Simulation summary

- Fr2RbZrOF5 (I4mm): DFT (r2SCAN) electrons per atom (filled shells, F 2p) 5.7, band centre from the valence band top (filled shells, F 2p) -2.96 eV